When Sc2Zr in Cmcm, no. 63 is calculated with r²SCAN, the formation energy from the elements is 0.02 eV/atom.
We ran r²SCAN on Zr2AgGa3 in R-3m, no. 166 and found that its formation energy from the elements is -0.46 eV/atom.
We ran r2SCAN+rVV10 on Cs3USe4 in P2/c, no. 13 and found that its formation energy from the elements is -1.49 eV/atom.
When VTiCN in P4/nmm, no. 129 is calculated with r²SCAN, the formation energy from the elements is -1.26 eV/atom.
When Ge6STe5 in C2/m, no. 12 is calculated with r²SCAN (remark: doubtful: it includes the strain energy of another functional's geometry), the formation energy from the elements is 0.01 eV/atom.
When Mn2PtB2 in Cmmm, no. 65 is calculated with MACE-MPA-0 (machine-learned potential) (remark: doubtful: it relaxed to a cell whose proportions differ from the given one's by over 8%), the formation energy from the elements is -0.43 eV/atom.
When La2MoO2 in I4/mmm, no. 139 is calculated with r²SCAN (remark: doubtful: a missing or small moment may come from starting with too little spin, or none), the formation energy from the elements is -1.57 eV/atom.
When SrCa4Cu2N4 in P4/ncc, no. 130 is calculated with r²SCAN, the formation energy from the elements is -0.79 eV/atom.